When Cl6 Hg3 Pa1 S2 (space group C2/m, #12) is calculated with r2SCAN+rVV10, the conventional cell volume (24 atoms) is 661.0 Å³.
We ran r²SCAN on ordered Zr0.5Ti0.5NiCuAl (space group P-4m2, #115) and found that its cell volume V is 109.6 Å³ and its number of atoms in the cell is 8.
We ran r2SCAN+rVV10 on H6 Li2 O6 Pt1 (space group P-31m, #162) and found that its cell volume is 98.85 Å³ and its number of atoms in the cell is 15.
When Hg1 Te4 Zn3 (space group R3m, #160) is calculated with HSE, the volume of the conventional unit cell (hexagonal axes) is 733.1 Å³ and the number of formula units Z is 3.